Computed values

yttrium indium sulfide Y3InS [Cmcm] by r2SCAN+rVV10 -> Bader volume averaged over Y sites 20.1 Å3, Bader volume averaged over In sites 43.8 Å3, Bader volume averaged over S sites 27.0 Å3
La2Cr2C2N [C2/m] by r²SCAN -> Bader volume averaged over La sites 20.2 Å3, Bader volume averaged over Cr sites 9.8 Å3, Bader volume averaged over C sites 14.8 Å3, Bader volume averaged over N sites 11.7 Å3